Calculated properties

| compound | space group | case | theory | remark | result |
|---|---|---|---|---|---|
| Ba3GaSb | C2/m, no. 12 | - | r2SCAN+rVV10 | - | incompressibility 22 GPa |
| F-43m CuBr(110) on F-43m ZnS(110) | - | - | HSE | not checked against measurements | valence band step from ZnS to CuBr 1.09 eV; conduction band step from ZnS to CuBr -0.14 eV |
| ordered Mg0.5Zn0.25Cd0.25S | Cm, no. 8 | - | r²SCAN | - | electron effective mass m* 0.24 m0 |
| SrAg2SiSe4 | I222 | electrons | r2SCAN + spin-orbit coupling | The undoped crystal's own electrons and holes change the coefficient by 10 μV/K or more up to 10¹⁸ per cm³ at 900 K, and the second set's often at heavier doping and lower temperature too. Those values hang on the gap, and on giving electrons and holes the same relaxation time. r2SCAN usually makes a gap too narrow. HSE06 gives these bands a gap of 0.97 eV | peak thermoelectric power factor per relaxation time at room temperature 2.2 ×10¹⁰ W/(m K² s); peak thermoelectric power factor per relaxation time at 600 K 11 ×10¹⁰ W/(m K² s); peak thermoelectric power factor per relaxation time at 900 K 23 ×10¹⁰ W/(m K² s) |
| Re3B4 | P63/mmc, no. 194 | - | GGA-PBEsol | - | mean atomic volume 10 Å³/atom |
| YSc2AlS6 | R3, no. 146 | - | r²SCAN | - | ⟨V_Bader⟩(Y) 14.4 Å³; ⟨V_Bader⟩(Sc) 10.3 Å³; ⟨V_Bader⟩(Al) 5.0 Å³; ⟨V_Bader⟩(S) 28.7 Å³ |
| stannite Cu2MnSnSe4 (103) surface | - | top layer a half layer of Cu, then Se and Sn | r²SCAN | - | electron work function 5.2 eV |
| Rb2Se2 | P-62m, no. 189 | substitutional oxygen impurity at the selenium site (OSe), 2e site, x = 0, y = 0, z = 0.3, in the growth limit that most favours the defect | r2SCAN+rVV10 with HSE06 band edges | - | E_form (E_F at midgap) 1.17 eV |
| GaSbSe | Pm, no. 6 | - | r²SCAN | - | magnetic moment 0.0 Bohr magnetons per atom |
| W2IrRu | I4/mmm | - | GGA-PBEsol | - | lowest zone-centre optic mode frequency (negative when imaginary) 130.5 cm⁻¹ |
| MgSnO3 | P21/c, no. 14 | - | r²SCAN | - | shear modulus 90 GPa; Young's modulus E 228 GPa |
| AgCrTe2 | R3m | at 300 K | r2SCAN+rVV10 | - | percentage ratio of third-order to harmonic forces under classical thermal sampling 22; 4ph percentage of the scattering rate of heat-carrying modes 28; wave-like tunneling share of κ_L in percent 7 |